- Ag4CoS3 (R-3): r2SCAN+rVV10 density 7.15 g/cm³, decomposition energy (negative if stable) 145 meV atom⁻¹, crystal binding energy relative to isolated atoms 3.46 eV/atom, total DOS at the Fermi energy 0.56 per eV per atom
- Nb$_2$O$_8$TiZn (P2, No. 3), 300 K: r²SCAN median group speed of heat-carrying modes in the direction of poorest heat conduction 2.0 km s⁻¹, median τ of heat-carrying phonons along the direction of lowest κ 4.7 ps
- RbCrP2O7 (P21/c): r2SCAN+U electron effective mass 4.20 mₑ
- pyrochlore-type In$_2$O$_7$Si$_2$: r²SCAN mean phonon frequency ⟨ω⟩ for In atoms 158 cm-1, mean phonon frequency ⟨ω⟩ for Si atoms 487 cm-1, mean phonon frequency ⟨ω⟩ for O atoms 523 cm-1
- Pt$_3$Se$_8$W (C2/m, No. 12): OFR2 N(E) within ~0.4 eV of E$_F$ 0.374 states/eV per atom
- cubic GaSb(110)/orthorhombic YF$_3$(010) heterointerface: r2SCAN+rVV10 with HSE06 band edges hole barrier from the film into the substrate 6.29 eV, electron barrier from the substrate into the film -3.41 eV
- PS$_5$TaTl (C2/m, No. 12): r2SCAN+rVV10 nearest-neighbour bond length d(P–S) 1.98 Å, nearest-neighbour bond length d(Ta–S) 2.35 Å, nearest-neighbour bond length d(Tl–S) 3.18 Å
- Pt$_9$Sc$_2$Zr (P4/mmm, No. 123): r²SCAN reflectance at 450 nm 62 %, reflectance at 550 nm 58 %, reflectance at 633 nm 58 %, reflectance at 650 nm 57 %
- CuGeP$_2$ (I$\bar{4}$2d, No. 122), biaxial ε$_∥$ = +2%, (001) plane: PET-OMat-S (machine-learned potential) lowest optical phonon frequency at Γ (imaginary shown as negative) 96.53 cm-1
- Be$_3$O$_4$Zn (I$\bar{4}$2m, No. 121): r²SCAN average on-site force constant of Zn 256 N/m, average on-site force constant of Be 232 N/m, average on-site force constant of O 291 N/m
- CrNbO$_4$ (C2/m, No. 12), (010) surface plane, CrNbO$_4$-terminated, with CrNbO$_4$ beneath: r2SCAN+U E$_{CBM}$ − E$_{SS}$ (lowest unoccupied surface state) 0.34 eV, isotropic surface stress f (tensile positive) 1.4 N/m
- CoGe$_2$O$_6$Sr (C2/c, No. 15): r2SCAN+U electron effective mass 0.40 mₑ